DFT results

## Li2MgBr4 (space group Cmmm)
DFT (PBEsol) results
static k value: 9.4

## Sc10Ga3Sb3 (space group P-62m, No. 189)
DFT (r2SCAN) results
mean atomic volume: 21.9 Å3/atom

## MnCo2ZnC (space group P4/mmm, No. 123)
DFT (r2SCAN) results
magnetic moment: 1.14 Bohr magnetons per atom

## Ti2Ni2IrCuAl2 (space group P-4m2, No. 115)
DFT (r2SCAN) results
remark: metallic, and in good metals electrons carry most of the heat
ratio of bulk modulus to shear modulus: 3.63
longitudinal speed of sound: 5.55 km s⁻¹
S-wave velocity VS: 2.49 km s⁻¹
mean sound speed: 2.81 km s⁻¹
characteristic Debye temperature Θ: 354 K
amorphous limit of the lattice thermal conductivity: 1.0 W/(m·K)

## SrGa2Ge2O8 (space group P21/c, No. 14), Ga(Ge) center, 4e site (0.06, 0.08, 0.74)
DD-RSH-CAM results
donor level (+/0) above Ev: 2.14 eV
donor level (+/0) below Ec: 5.47 eV
acceptor level (0/-) above Ev: 3.37 eV
acceptor level (0/-) below Ec: 4.23 eV

## Cu2BeGeTe4 (space group I-4, No. 82), T = 600 K
r²SCAN+rVV10 results
50% quantile of the κL-weighted phonon frequency distribution for a 100 nm grain size: 47 cm-1
90% quantile of the κL-weighted phonon frequency distribution for a 100 nm grain size: 89 cm-1

## GdFeO3-type BiRhO3, electrons
HSE06 + SOC results
maximum S²σ/τ at 300 K: 11 ×10¹⁰ W/(m K² s)
maximum S²σ/τ at 600 K: 39 ×10¹⁰ W/(m K² s)
maximum S²σ/τ at 900 K: 66 ×10¹⁰ W/(m K² s)

## ordered Mg0.4Zn0.6Te (space group I-4m2, No. 119), +1.5% axial strain in the [110] direction
r²SCAN+D4 results
theoretical minimum direct band gap: 2.051 eV

## Fe14CoNi (space group Cmmm, No. 65)
DFT (r2SCAN) results
mean atomic volume: 11.6 Å3/atom

## CuGaSn (space group F-43m), on the lattice of NiGaSn
DFT (r2SCAN) results
theoretical bandgap energy: 0.00 eV

## TbPd2PtB (space group P4mm, No. 99)
DFT (r2SCAN) results
mean atomic volume: 15.7 Å3/atom

## Au4ZnSn (space group P2/m, No. 10)
DFT (r2SCAN) results
volume-normalised absorption cross-section of a small spherical particle in water over 400–700 nm: 15 μm²/μm³
volume-normalised absorption cross-section of a small spherical particle in water over 700–1350 nm: 2.3 μm²/μm³

## tetragonal tungsten bronze Ba3ZrTa4O15
r²SCAN shifted to the HSE06 gap results
real part of the refractive index at 589 nm with the electric field perpendicular to c: 2.12
index of refraction along c at a wavelength of 589 nm: 2.17

## titanium aluminide on top of silicon(111)
r²SCAN with HSE06 band edges results
remark: this method failed its lab check
ΦBn: 0.62 eV
ΦBp: 0.50 eV

## Ca2Bi2Se5 (space group P-3m1, No. 164), holes
HSE06 + SOC results
maximum S²σ/τ at 300 K: 2.4 ×10¹⁰ W/(m K² s)
maximum S²σ/τ at 600 K: 4.8 ×10¹⁰ W/(m K² s)

## Sr2ZnSn2 (space group C2/m, No. 12)
DFT (r2SCAN) results
average interband dielectric loss factor ε″ over the 800–2500 nm band: 14

## CdIn2SiO6 (space group R3, No. 146), +1.5% axial strain in the [0001] direction
hybrid DFT (HSE06) results
theoretical minimum direct band gap: 2.920 eV

## LiInSiO4 (space group Pnma)
DFT (r2SCAN) results
electron effective mass along the a axis: 0.38 m_e
electron effective mass me* along the b direction: 0.39 m_e
c-axis electron effective mass: 0.52 m_e

## ordered Zr0.5Ti0.5I3 (space group C2/m, No. 12)
hybrid DFT (HSE06) results
largest magnitude of the magnetisation integrated over one Ti-centred atomic sphere: 1.44 μ_B

## Nb8N (space group P42/mnm, No. 136)
DFT (r2SCAN) results
elastic modulus c11: 266 GPa
elastic modulus c12: 174 GPa
elastic modulus c13: 146 GPa
elastic modulus c33: 288 GPa
elastic modulus c44: 47.0 GPa
elastic modulus c66: 67.2 GPa

## beta-LiAsSe2, Ge(As) center
r²SCAN with HSE06 band edges results
zero-phonon energy for electron capture at a centre of charge 0: 0.88 eV
Franck-Condon shift dFC for capture of an electron by a center of charge 0: 0.24 eV
mean phonon energy Eph for capture of an electron by the 0 charge state: 23 meV
PL peak position for radiative electron capture by the 0 charge state: 0.65 eV

## CaRu2P2 (space group I4/mmm, No. 139)
r²SCAN + SOC results
remark: The undoped crystal's own electrons and holes change the coefficient by 10 μV/K or more up to 10²¹ per cm³ at 300 K, up to 10²¹ at 600 K and up to 10²¹ at 900 K, and the second set's often at heavier doping and lower temperature too. Those values, of which some even have their sign reversed, hang on the overlap, and on giving electrons and holes the same relaxation time. r2SCAN can close a real gap. HSE06 gives these bands no gap
undoped electrical conductivity over relaxation time at 300 K: 360 ×10¹⁸ per Ω m s
undoped electrical conductivity over relaxation time at 600 K: 360 ×10¹⁸ per Ω m s
undoped electrical conductivity over relaxation time at 900 K: 360 ×10¹⁸ per Ω m s

## amorphous Si0.57Al0.18B0.18P0.07O1.855
DFT (r2SCAN) results
remark: a learned potential made the glass
ε(0): 3.971

## Mg3BN3 (space group P63/m), at 300 K
DFT (r2SCAN) results
median free path ℓ of the phonons that carry heat: 45 nm
median vg (heat carriers): 5.6 km s⁻¹
median τ of heat-carrying phonons: 8.8 ps

## Pr3Tl5 (space group Cmcm, No. 63)
DFT (r2SCAN) results
imaginary part of the dielectric constant due to interband transitions at 3 eV: 16
imaginary part of the dielectric constant due to interband transitions at 5 eV: 6.4

## Ag2PAsO6 (space group P-1, No. 2)
DFT (PBEsol) results
remark: without LO-TO splitting
highest Γ-point phonon frequency: 923 cm-1

## SnS2 (space group Fd-3m, No. 227)
DFT (r2SCAN) results
splitting of the top two valence bands: 0.00 eV

## amorphous Si50Na35K15 oxide
r²SCAN+rVV10 results
remark: a learned potential made the glass; the cells have voids; this method failed its lab check; its conductivities tend to be low
κAF at 600 K: 0.751 W/(m·K)

## K3Y2USe6 (space group C2/m, No. 12)
r²SCAN+rVV10 results
magnetic moment: 0.25 Bohr magnetons per atom

## GdPt2Sn (space group P63/mmc, No. 194)
DFT (r2SCAN) results
spectral extent of optical hyperbolicity: 0.00 eV
average interband dielectric loss factor ε″ over the 800–2500 nm band: 26

## BiTeS (space group C2/m, No. 12)
r²SCAN+rVV10 results
mean atoms-in-molecules (AIM) basin volume for Bi: 24.8 Å3
mean atoms-in-molecules (AIM) basin volume for Te: 37.1 Å3
mean atoms-in-molecules (AIM) basin volume for S: 29.4 Å3

## YSeF (space group Cmcm)
DFT (r2SCAN) results
wavenumber of the highest-lying longitudinal polar phonon: 411 cm-1